Simulation summary

DFT-r2SCAN run on CsCl-type LiPd (Pm-3m) finished: net magnetic moment = 0.0 μB per atom
DFT-r2SCAN run on Mn3ZnTe4 (I-42m, tetragonal) finished: computed least direct gap = 2.01 eV
LDA+SOC run on BaSe (Fm-3m, cubic), using the BaS cell parameters finished: computed smallest direct gap = 1.646 eV [experimental value: unstrained BaSe (NaCl structure, Fm-3m): smallest direct gap = 3.66 eV (2 K, at X)]
SevenNet-l3i5 (machine-learned potential) run on Fe2Ag4GaSi (R-3m) finished: lowest optical phonon at the zone centre (negative if imaginary) = 31.80 cm⁻¹
PET-OMAD-S (machine-learned potential) run on LiBeSb (P4/nmm) finished: bulk modulus = 43 GPa
DFT-PBE run on B4NAs3 (Pmm2) (remark: doubtful: the gap is so narrow that the bands may be crossed or inverted) finished: computed smallest direct gap = 0.132 eV
r2SCAN+rVV10 run on Mg4BaSiAs2 (R-3m, rhombohedral) finished: formation energy = -0.8 eV per atom
DFT-r2SCAN run on NaVO3 (R-3) finished: formation energy = -2.5 eV per atom [experimental value: NaVO3 (C2/c): formation enthalpy = -1147.7 kJ/mol, or -2.379 eV/atom (298 K)]
DFT-HSE06 run on KSi2BO6 (P1, triclinic) finished: computed least direct gap = 7.28 eV
DFT-HSE06 run on TlOCl (R-3m, rhombohedral) finished: computed least direct gap = 2.02 eV
r2SCAN+U+rVV10 run on Mn3CsBr6 (I4/mmm, tetragonal) finished: density = 3.94 g/cm³
DFT-r2SCAN run on LiAg7 (Fm-3m) (remark: without LO-TO splitting) finished: highest zone-center phonon frequency = 273 cm⁻¹
DFT-PBE run on Ru3Nb2Ti (P4/mmm, tetragonal) (remark: doubtful: it includes the strain energy of another functional's geometry) finished: formation energy = -0.4 eV per atom
DFT-PBE run on UPa3 (Pm-3m, cubic), (110) surface plane finished: surface energy = 1.5 J/m²
r2SCAN+U run on Cr2SiO6 (P42/mnm) finished: net magnetic moment = 0.4 μB per atom
r2SCAN+rVV10 run on SnLi (Pm-3m, cubic) finished: width of the hyperbolic range of photon energy = 0.00 eV, chroma C* = 2, lightness L* = 97, redness a* = 0.00, yellowness b* = 2, least plasma energy over polarisations = 9.25 eV